Computed values

formula; symmetry; case; functional; remark; result
thallium copper titanium telluride (TlCuTiTe3); #2; neutral thallium antisite on the tellurium site (next to 3 Ti), 36-atom cell; PBEsol; -; DOS near EF (about ±0.4 eV) 0.446 states/eV per atom
Pt(001) on SrF2(111) (fluorite structure); -; -; r²SCAN+rVV10 with HSE06 band edges; -; φBn 4.53 eV
strontium gold tin selenide (SrAu2SnSe4); #23; electrons in the conduction band; HSE06 + spin-orbit coupling; -; "S (300 K, doping 1e+18 cm⁻³) -380 μV/K; S (300 K, doping 1e+19 cm⁻³) -195 μV/K; S (300 K, doping 1e+20 cm⁻³) -86 μV/K; S (300 K, doping 1e+21 cm⁻³) -60 μV/K"
GeIn4S3; #139; -; r²SCAN; -; bulk modulus K 67 GPa
HfZrO4; P4/nbm; (100) surface, ending in 2 O over HfZr, from the bulk band edges; HSE06; -; surface electron affinity 3.49 eV
Ca-Au-Ga compound Ca2Au3Ga; #8; -; r²SCAN; -; C46 3.9 GPa
BaCu6Ge2S8; Pbcm; Gd on Cu's site, site 8e at 0.44 0.59 0.55, in the growth that favours it most; r²SCAN with HSE06 band edges; further charges may be stable; "E_f(q = +1, EF = E_VBM) 1.40 eV; E_f(q = 0, EF = E_VBM) 2.44 eV; E_f(q = -1, EF = E_VBM) 4.32 eV; E_f(q = -2, EF = E_VBM) 5.93 eV"
Cs2PbIBrCl2; I4mm; -; r²SCAN shifted to the HSE06 gap + spin-orbit coupling; -; "calculated optical absorption onset relative to Eg 0.00 eV; lowest photon energy with direct absorption coefficient α_dir ≥ 10 μm⁻¹ 3.56 eV; direct optical absorption coefficient α at λ = 589 nm 0.00 per μm; ideal solar cell efficiency for a 0.5 μm thick absorber with direct absorption only 16.4 %"